[MACE-MPA-0 (machine-learned potential)] Ti₂NbSr₃O₉ (space group P4/mmm): cell volume (15 atoms) = 191.4 Å³
[PBEsol+U] GaZn₂NaO₄ (space group I4̄2m): cell volume = 186.6 Å³, number of atoms in the cell = 16, volume per atom = 11.66 Å³
[PET-MAD-S 1.6+D3(BJ) (machine-learned potential)] HfSSe (space group P3̄m1): cell volume (Z = 2) = 142.4 Å³, volume per atom = 23.73 Å³
[r2SCAN+U+rVV10] CsAg2CrCl8 (space group P-1): cell volume (Z = 1) = 320.4 Å³
[PET-OMat-S (machine-learned potential)] Ni₃CoGeSi₃ (space group Pm): cell volume = 99.20 Å³, number of formula units Z = 1
[DFT-PBEsol] CdHgSSe (space group Pmn21): cell volume = 213.6 Å³, number of atoms in the cell = 8
[PET-MAD-S 1.6 (machine-learned potential)] SnSi₂ (space group Cm): cell volume = 589.9 Å³, number of atoms in the cell = 24, volume per atom = 24.58 Å³
[DFT (r2SCAN)] IrNbGe (space group Pnma): cell volume = 187.0 Å³, number of atoms in the cell = 12